{"compound": "Zr6PdPb2", "space_group": "P-62m", "method": "DFT (r2SCAN)", "magnetic moment [μB/atom]": 0.00}
{"compound": "Cu2 O8 S1 Se1", "space_group": "Amm2", "system": "-2% biaxial strain in the (001) plane", "method": "DFT-PBEsol", "lattice constant a [Å]": 6.350, "lattice constant b [Å]": 5.277, "lattice constant c [Å]": 8.013, "density [g/cm³]": 4.529, "mean distance to the nearest neighbour [Å]": 1.639, "shortest distance from Se to its first shell of neighbours [Å]": 1.653}
{"compound": "Cu3 Li1 S8", "space_group": "R-3", "method": "r²SCAN, for the best-conducting or the mean polarisation", "energy of the lowest plasmon for the best-conducting or the mean polarisation [eV]": 1.96}
{"compound": "ZnGaON", "space_group": "P3m1", "method": "DFT (r2SCAN)", "magnetic moment [μB/atom]": 0.00}
{"compound": "Pd4 Se1(001) slab", "space_group": "P-421c", "system": "11.3 Å film", "method": "DFT-PBEsol", "mean distance to the nearest neighbour [Å]": 2.445, "distance between the film's outermost nuclei [Å]": 9.739, "shortest distance between two atoms [Å]": 2.413}
{"compound": "wurtzite cadmium telluride", "method": "PET-OMAD-S (machine-learned potential)", "lowest optical phonon at the zone centre (negative if imaginary) [cm⁻¹]": 27.40}
{"compound": "Ba2 Co1 O6 Tc1", "space_group": "Fm-3m", "method": "r²SCAN+U", "largest atomic moment [μB]": 2.62, "magnetisation [T]": 0.00, "lead of parallel spins over the best other order [meV per magnetic atom]": -1}
{"compound": "dihafnium sulfide(10-10) slab", "space_group": "P63/mmc", "method": "r²SCAN+rVV10", "work function [eV]": 4.26}
{"compound": "Ca1 F27 Lu6 Rb7", "space_group": "Immm", "method": "DFT (r2SCAN)", "static dielectric constant": 7.0}
{"compound": "Al2 F15 Lu3", "space_group": "P2/c", "method": "DFT (r2SCAN)", "magnetic moment [μB/atom]": 0.00}
{"compound": "Ba3 I2 O5 Tb2", "space_group": "I4/mmm", "method": "r²SCAN+rVV10", "remark": "4f moments left out", "magnetic moment [μB/atom]": 0.00}
{"compound": "ZrWC2", "space_group": "P-6m2", "method": "DFT-PBEsol", "elastic Debye temperature [K]": 560.6}